First-principles data

formula & space group & theory & result \\
\hline
LiZn4P3 & R-3m & r2SCAN & Zn–P nearest-neighbor distance 2.32 Å; Li–P nearest-neighbor distance 2.84 Å \\
Na2Sr3Br8 & No. 12 & r2SCAN+rVV10 & Na–Br nearest-neighbor distance 2.82 Å; Sr–Br nearest-neighbor distance 2.98 Å \\
C4H14CdCl4N2 & No. 14 & r2SCAN+rVV10 & N–H nearest-neighbor distance 1.03 Å; H–C nearest-neighbor distance 1.09 Å; H–Cl nearest-neighbor distance 2.15 Å; Cd–Cl nearest-neighbor distance 2.52 Å \\
La2Cu3Zn2 & No. 12 & r2SCAN & nearest-neighbour spacing d(Cu–Cu) 2.40 Å; Cu–Zn nearest-neighbor distance 2.50 Å; La–Cu nearest-neighbor distance 3.12 Å \\
Ti3ZnB4 & No. 47 & r2SCAN & nearest-neighbour spacing d(B–B) 1.74 Å; Ti–B nearest-neighbor distance 2.31 Å; Zn–B nearest-neighbor distance 2.37 Å \\
Cs2Gd4Cu4S9 & No. 12 & r2SCAN & Cu–S nearest-neighbor distance 2.27 Å; Gd–S nearest-neighbor distance 2.73 Å; Cs–S nearest-neighbor distance 3.35 Å \\
Ti2VPt & P42/mmc & r2SCAN & nearest-neighbour spacing d(Ti–Ti) 2.44 Å; nearest-neighbour spacing d(V–V) 2.46 Å; Ti–Pt nearest-neighbor distance 2.74 Å \\
Ca2RhAgC & P4/mmm & r2SCAN & Rh–C nearest-neighbor distance 1.91 Å; Ca–C nearest-neighbor distance 2.57 Å; Ca–Ag nearest-neighbor distance 3.20 Å \\